{"compound": "MoB2 (01-12)/YVO4 (100)", "method": "r2SCAN+rVV10", "minimum interfacial distance [angstrom]": 1.44, "interface dipole potential [eV]": -0.35}